| Formula | Symmetry | Case | Functional | Remark | Result | lab value |
|---|---|---|---|---|---|---|
| CrGeO4(1 1 0) | I4_1md | 8.8 Å thick | hybrid DFT (HSE06) | - | max. atomic spin moment ms 1.935 μ_B | - |
| Cs2MoF5 | P4/mmm | - | DFT (LDA) | not the ground state | max. atomic spin moment ms 2.392 μ_B | - |
| Na2Li2IrO4 (sodium lithium iridium oxide) | C2/m | - | DFT (r2SCAN) | - | max. atomic spin moment ms 0.538 μ_B | - |
| Co-Cu-In compound CoCu2In2 | P3m1 | - | PBEsol+SOC | doubtful | max. atomic spin moment ms 0.402 μ_B | - |
| SrBiFeNbO6 | R3 | (0001) plane strained biaxially by -0.75% | PBEsol+U | - | max. atomic spin moment ms 3.786 μ_B | - |
| K2VBr6 | Fm-3m | (111) surface, 5.9 Å film | r2SCAN+SOC | - | max. atomic spin moment ms 1.193 μ_B; max. abs. orbital moment on a single atom 0.168 μ_B | - |
| K4Co7O16 (potassium cobalt oxide) | P2_1 | - | r2SCAN+rVV10 | - | max. atomic spin moment ms 2.717 μ_B | - |
| MoCl3 (molybdenum chloride) | R-3c | - | mTASK | - | max. atomic spin moment ms 2.630 μ_B | - |
| BaCuCrTe3 | P21/m | - | DFT (PBEsol) | doubtful: the moment doesn't fit the electron count, so bands are partly filled on this k-mesh | max. atomic spin moment ms 3.052 μ_B | - |
| elpasolite K2NaFeF6 | - | - | WC | - | max. atomic spin moment ms 3.907 μ_B | - |
| Sr2RuAlO6 (strontium ruthenium aluminum oxide) | Fm-3m | - | hybrid DFT (HSE06) | not the ground state | max. atomic spin moment ms 1.782 μ_B | - |
| Ba2La2ZnW2O12 | R-3 | neutral W self-interstitial, cell size N_atoms = 38 | DFT (r2SCAN) | doubtful | max. atomic spin moment ms 1.129 μ_B | - |
| SrRuTeO6 | P312 | -2.4% axial strain in the [0001] direction | HSEsol | - | max. atomic spin moment ms 1.561 μ_B | - |
| CuAl2O4 spinel | - | - | hybrid DFT (HSE06) | - | max. atomic spin moment ms 0.825 μ_B | - |
| Ba2IrPdO6 (barium iridium palladium oxide) | Fm-3m | in the Ba2IrNiO6 lattice | DFT (LDA) | doubtful: a missing or small moment may come from starting with too little spin, or none | max. atomic spin moment ms 0.000 μ_B | - |
| NiCl3 (nickel chloride) | R-3 | - | rev-vdW-DF2+SOC | - | max. atomic spin moment ms 0.677 μ_B; max. abs. orbital moment on a single atom 0.053 μ_B | - |
| Cs2NaCrF6 (cesium sodium chromium fluoride) | Fm-3m | (1 1 0)-oriented surface, 9.2 Å thick | DFT (PBEsol) | - | max. atomic spin moment ms 2.502 μ_B | - |
| MgAgCl3 | P21/m | neutral Ag vacancy, 40-atom cell | TASK | - | max. atomic spin moment ms 0.087 μ_B | - |
| Ba2V3O9 (barium vanadium oxide) | P2_1 | - | hybrid DFT (HSE06) | - | max. atomic spin moment ms 0.781 μ_B | - |
| α-BiFeO3 | - | - | revTPSS | - | max. atomic spin moment ms 3.764 μ_B | ordered moment 3.75 μB (R3c, for Fe) |